DFT results

Rb3AuAt2 (Immm) was studied in r2SCAN+rVV10, where its mean atoms-in-molecules (AIM) basin volume for Rb equals 30.8 Å^3, its mean atoms-in-molecules (AIM) basin volume for Au equals 56.9 Å^3 and its mean atoms-in-molecules (AIM) basin volume for At equals 68.9 Å^3.
ordered Ba0.5Ca0.5Pd (Amm2) was studied in r²SCAN, where its mean atoms-in-molecules (AIM) basin volume for Ba equals 27.8 Å^3, its mean atoms-in-molecules (AIM) basin volume for Ca equals 16.1 Å^3 and its mean atoms-in-molecules (AIM) basin volume for Pd equals 32.1 Å^3.
Within r2SCAN+rVV10, NbSe2 (P63/mmc) is found to have a mean atoms-in-molecules (AIM) basin volume for Nb of 13.7 Å^3 and a mean atoms-in-molecules (AIM) basin volume for Se of 26.2 Å^3.
Within r²SCAN, NaAgGaF6 (P42nm) is found to have a mean atoms-in-molecules (AIM) basin volume for Na of 7.8 Å^3, a mean atoms-in-molecules (AIM) basin volume for Ag of 15.5 Å^3, a mean atoms-in-molecules (AIM) basin volume for Ga of 6.6 Å^3 and a mean atoms-in-molecules (AIM) basin volume for F of 14.5 Å^3.
Within r2SCAN+U, Li4CuV5O15Cl (P4) is found to have a mean atoms-in-molecules (AIM) basin volume for Li of 3.8 Å^3, a mean atoms-in-molecules (AIM) basin volume for Cu of 9.2 Å^3, a mean atoms-in-molecules (AIM) basin volume for V of 7.6 Å^3, a mean atoms-in-molecules (AIM) basin volume for O of 17.9 Å^3 and a mean atoms-in-molecules (AIM) basin volume for Cl of 25.0 Å^3.
Within r2SCAN+rVV10, K2ZnS2 (Ibam) is found to have a mean atoms-in-molecules (AIM) basin volume for K of 21.8 Å^3, a mean atoms-in-molecules (AIM) basin volume for Zn of 12.4 Å^3 and a mean atoms-in-molecules (AIM) basin volume for S of 36.0 Å^3.
Y3PtAl3Ge2 (P-62m) was studied in r²SCAN, where its mean atoms-in-molecules (AIM) basin volume for Y equals 15.7 Å^3, its mean atoms-in-molecules (AIM) basin volume for Pt equals 36.1 Å^3, its mean atoms-in-molecules (AIM) basin volume for Al equals 11.4 Å^3 and its mean atoms-in-molecules (AIM) basin volume for Ge equals 30.2 Å^3.
Within r²SCAN, SrMgZn2 (Pnma) is found to have a mean atoms-in-molecules (AIM) basin volume for Sr of 21.4 Å^3, a mean atoms-in-molecules (AIM) basin volume for Mg of 11.0 Å^3 and a mean atoms-in-molecules (AIM) basin volume for Zn of 33.3 Å^3.
Within r²SCAN, MgRhAgIn (F-43m) is found to have a mean atoms-in-molecules (AIM) basin volume for Mg of 5.7 Å^3, a mean atoms-in-molecules (AIM) basin volume for Rh of 23.7 Å^3, a mean atoms-in-molecules (AIM) basin volume for Ag of 20.6 Å^3 and a mean atoms-in-molecules (AIM) basin volume for In of 17.9 Å^3.
Within r²SCAN, YPt5Ge2 (Immm) is found to have a mean atoms-in-molecules (AIM) basin volume for Y of 15.2 Å^3, a mean atoms-in-molecules (AIM) basin volume for Pt of 19.4 Å^3 and a mean atoms-in-molecules (AIM) basin volume for Ge of 12.8 Å^3.
Gd4VO4Se4 (C2/m) was studied in r²SCAN, where its mean atoms-in-molecules (AIM) basin volume for Gd equals 15.6 Å^3, its mean atoms-in-molecules (AIM) basin volume for V equals 9.0 Å^3, its mean atoms-in-molecules (AIM) basin volume for O equals 12.0 Å^3 and its mean atoms-in-molecules (AIM) basin volume for Se equals 33.4 Å^3.
Within r²SCAN, Ir2PdGa3 (P4/mmm) is found to have a mean atoms-in-molecules (AIM) basin volume for Ir of 18.0 Å^3, a mean atoms-in-molecules (AIM) basin volume for Pd of 16.7 Å^3 and a mean atoms-in-molecules (AIM) basin volume for Ga of 10.7 Å^3.
Within r2SCAN+rVV10, K2TlTe2 (Ibam) is found to have a mean atoms-in-molecules (AIM) basin volume for K of 24.2 Å^3, a mean atoms-in-molecules (AIM) basin volume for Tl of 29.0 Å^3 and a mean atoms-in-molecules (AIM) basin volume for Te of 60.9 Å^3.
Within r²SCAN, ScAg6Si2 (P4/mmm) is found to have a mean atoms-in-molecules (AIM) basin volume for Sc of 12.6 Å^3, a mean atoms-in-molecules (AIM) basin volume for Ag of 17.8 Å^3 and a mean atoms-in-molecules (AIM) basin volume for Si of 18.6 Å^3.
Within r²SCAN, Mg4Ni3In8 (P-4m2) is found to have a mean atoms-in-molecules (AIM) basin volume for Mg of 6.9 Å^3, a mean atoms-in-molecules (AIM) basin volume for Ni of 19.8 Å^3 and a mean atoms-in-molecules (AIM) basin volume for In of 27.7 Å^3.
K3BP2 (C2/c) was studied in r2SCAN+rVV10, where its mean atoms-in-molecules (AIM) basin volume for K equals 22.9 Å^3, its mean atoms-in-molecules (AIM) basin volume for B equals 18.7 Å^3 and its mean atoms-in-molecules (AIM) basin volume for P equals 40.6 Å^3.